Simulation summary

Calculations on Br₆KNpRb (space group #163) with r2SCAN+U yield a net magnetization of 0.33 Bohr magnetons per atom.